PrRh2Si2 in I4/mmm / r²SCAN / B$_{0}$ 145 GPa
monoclinic InBNP in C2/m, No. 12 / r2SCAN+rVV10 / B$_{0}$ 104 GPa
monoclinic AuSe$_{2}$O$_{5}$ in C2/c, No. 15 / r2SCAN+rVV10 / B$_{0}$ 28 GPa
VWS2Te2 in P-6m2 / rVV10 / B$_{0}$ 44 GPa
trigonal Cs$_{2}$NaIrH$_{6}$ in P$\bar{3}$m1, No. 164 / r²SCAN / B$_{0}$ 12 GPa
rhombohedral Sc$_{2}$Se$_{3}$ in R$\bar{3}$, No. 148 / PET-OMat-S (machine-learned potential) / B$_{0}$ 48 GPa
Hf2Co3Al in Cmmm / GGA-PBEsol / B$_{0}$ 171 GPa
orthorhombic NbV$_{2}$Si in Ama2, No. 40 / GGA-PBEsol / B$_{0}$ 200 GPa
Mg2Ni2RhO6 in C2/m / r2SCAN+U / B$_{0}$ 153 GPa
trigonal Sc$_{2}$C in P$\bar{3}$m1, No. 164 / r²SCAN / B$_{0}$ 82 GPa
orthorhombic La$_{4}$Cu$_{8}$Ge$_{2}$SbP$_{5}$ in Fmm2, No. 42 / MACE-MPA-0 (machine-learned potential) / B$_{0}$ 90 GPa
tetragonal CoFeAs in P4/nmm, No. 129 / GGA-PBEsol / B$_{0}$ 186 GPa
monoclinic AgRh(SO$_{4}$)$_{2}$ in C2/m, No. 12 / r²SCAN / B$_{0}$ 58 GPa
orthorhombic SiSe$_{2}$ in Ibam, No. 72 / rev-vdW-DF2 / B$_{0}$ 15 GPa
NbNi3Se4 in P-43m / r²SCAN / B$_{0}$ 44 GPa
tetragonal IrCo$_{3}$Al$_{4}$ in P4/mmm, No. 123 / HSE / B$_{0}$ 216 GPa
Ti6ZnGa in Pm-3 / r²SCAN / B$_{0}$ 116 GPa
tetragonal BaRhCuSb$_{2}$ in P4/nmm, No. 129 / r²SCAN / B$_{0}$ 78 GPa
tetragonal Ti$_{3}$Fe$_{2}$Rh in P4/mmm, No. 123 / r²SCAN / B$_{0}$ 156 GPa
tetragonal Zr$_{3}$FeRh$_{2}$ in P4/mmm, No. 123 / r²SCAN / B$_{0}$ 153 GPa
Mg2TaPd9 in P4/mmm / r²SCAN / B$_{0}$ 160 GPa
SnSi5N8 in F-43m / GGA-PBEsol / B$_{0}$ 275 GPa
ScIr3B4 in P63/m / r²SCAN / B$_{0}$ 275 GPa
rhombohedral BaZr(BO$_{3}$)$_{2}$ in R$\bar{3}$, No. 148 / r2SCAN+rVV10 / B$_{0}$ 102 GPa
orthorhombic Ca$_{6}$Au$_{5}$Ga in Immm, No. 71 / r²SCAN / B$_{0}$ 54 GPa
tetragonal AgCuIn$_{2}$Te$_{4}$ in I$\bar{4}$, No. 82 / r2SCAN+rVV10 / B$_{0}$ 48 GPa
tetragonal Ti$_{3}$Ni$_{4}$Al in P4/mmm, No. 123 / r²SCAN / B$_{0}$ 174 GPa
tetragonal Ca$_{7}$LaCo$_{8}$N$_{8}$ in I$\bar{4}$m2, No. 119 / r²SCAN / B$_{0}$ 106 GPa
Y2Pt3CuGa4 in P-4m2 / r²SCAN / B$_{0}$ 131 GPa
C16H15CdClN2O2S in P-1, triclinic / r2SCAN+rVV10 / B$_{0}$ 14 GPa
trigonal Pb$_{3}$Mg$_{3}$(TeO$_{6}$)(PO$_{4}$)$_{2}$ in P321, No. 150 / r²SCAN / B$_{0}$ 77 GPa
tetragonal Eu$_{5}$Si$_{3}$ in I4/mcm, No. 140 / r²SCAN / B$_{0}$ 39 GPa